First-principles data

Q: What does PBEsol give for ordered Hf0.75Zr0.25O2 in I-42m, no. 121?
A: The energy of mixing from HfO2 and ZrO2 in the P42/nmc structure is 0.327 meV/atom.